First-principles data

We ran r2SCAN on Ca2Cu3Ga (P63/mmc, hexagonal) and found that its energy above hull is 38 meV/atom, its cohesive energy is 3.34 eV/atom, its states at Fermi level is 0.44 per eV per atom, its unenhanced Sommerfeld coefficient is 6.24 mJ/(mol K²) and its density is 5.33 g/cm³.
When CoIr3 (Pm-3m) (-2.4% biaxial strain in the (001) plane) is calculated with PBEsol+DMFT, the electronic heat capacity coefficient γ is 16.216 mJ/(mol K²).
We ran r2SCAN on PdCrSnO6 (P42nm, tetragonal) and found that its isochoric heat capacity (50 K) is 14.4 J/(mol K), its isochoric heat capacity (100 K) is 54.9 J/(mol K), its isochoric heat capacity (200 K) is 123.3 J/(mol K), its isochoric heat capacity (298 K) is 162.9 J/(mol K), its isochoric heat capacity (600 K) is 205.2 J/(mol K) and its isochoric heat capacity (1000 K) is 216.9 J/(mol K).
We ran r2SCAN on Mg2IrSi (P63/mmc, hexagonal) and found that its energy above hull is 0.0 meV/atom, its cohesive energy is 4.45 eV/atom, its states at Fermi level is 0.18 per eV per atom, its unenhanced Sommerfeld coefficient is 1.68 mJ/(mol K²), its density is 6.72 g/cm³ and its formation energy with spin-orbit coupling is -0.631 eV/atom.
We ran PBEsol+DMFT on BaRhRuSn2 (P4/nmm) and found that its electronic heat capacity coefficient γ is 8.225 mJ/(mol K²).
When Zr2RhGa (P21/m, monoclinic) is calculated with r2SCAN, the energy above hull is 66 meV/atom, the cohesive energy is 5.65 eV/atom, the states at Fermi level is 0.83 per eV per atom, the unenhanced Sommerfeld coefficient is 7.80 mJ/(mol K²) and the density is 7.78 g/cm³.
We ran r2SCAN on Ba2Sr(BO3)2 (C2/m) and found that its vibrational entropy (50 K) is 25 J/(mol K), its vibrational entropy (100 K) is 81 J/(mol K), its vibrational entropy (200 K) is 177 J/(mol K), its vibrational entropy (298 K) is 249 J/(mol K), its vibrational entropy (600 K) is 402 J/(mol K) and its vibrational entropy (1000 K) is 530 J/(mol K).
We ran PBEsol+DMFT on TiAu2Cu (P4/mmm) and found that its electronic heat capacity coefficient γ is 11.592 mJ/(mol K²).
We ran r2SCAN on YbAuAs (P63/mmc, hexagonal) and found that its energy above hull is 17 meV/atom, its cohesive energy is 3.75 eV/atom, its states at Fermi level is 0.14 per eV per atom, its unenhanced Sommerfeld coefficient is 0.99 mJ/(mol K²), its density is 11.35 g/cm³ and its formation energy with spin-orbit coupling is -0.972 eV/atom.
When Pd4CuGa (Cmmm) is calculated with r2SCAN, the energy above hull is 0.0 meV/atom, the cohesive energy is 4.25 eV/atom, the states at Fermi level is 0.33 per eV per atom, the unenhanced Sommerfeld coefficient is 4.62 mJ/(mol K²) and the density is 10.97 g/cm³.
We ran PET-OMAD-S (machine-learned potential) on GaAlAs2 (P2/m) and found that its lowest optical phonon at the zone centre (negative if imaginary) is 37.07 cm⁻¹, its mean linear thermal expansion coefficient at 300 K is 5.165 10⁻⁶/K, its mean Grüneisen parameter at 300 K is 0.568, its heat capacity at constant pressure at 300 K is 91.92 J/(mol K) and its entropy at 298.15 K is 128.36 J/(mol K).
We ran r2SCAN on La2MgCu4Si3 (P-4m2, tetragonal) and found that its energy above hull is 42 meV/atom, its cohesive energy is 4.41 eV/atom, its states at Fermi level is 0.42 per eV per atom, its unenhanced Sommerfeld coefficient is 10.0 mJ/(mol K²) and its density is 5.97 g/cm³.